Simulation summary

orthorhombic LaAu<sub>5</sub>Ga<sub>2</sub> [Immm] by r2SCAN -> mean Bader charge (La) 1.75 e, mean Bader charge (Au) -0.57 e, mean Bader charge (Ga) 0.55 e
trigonal TlYGeCl<sub>6</sub> [P312] by r2SCAN+rVV10 -> mean Bader charge (Tl) 0.79 e, mean Bader charge (Y) 2.17 e, mean Bader charge (Ge) 1.20 e, mean Bader charge (Cl) -0.69 e
rhombohedral Ca<sub>7</sub>PoBr<sub>12</sub> [R-3] by r2SCAN+rVV10 -> mean Bader charge (Ca) 1.55 e, mean Bader charge (Po) -1.36 e, mean Bader charge (Br) -0.79 e
LaAg2SnSe4 [P2/m] by r2SCAN+rVV10 -> mean Bader charge (Ag) 0.38 e, mean Bader charge (La) 1.81 e, mean Bader charge (Sn) 1.06 e, mean Bader charge (Se) -0.91 e